| formula | theory | remark | static relative permittivity of the film normal to the interface |
|---|---|---|---|
| Pca21 HfO2(100) on Fm-3m TaN(100) | r2SCAN+rVV10 | this method missed its lab check | 18.6 |
| film of trigonal Si3N4(10-10) on SrRuO3(100) | r2SCAN+rVV10 | this method missed its lab check | 7.83 |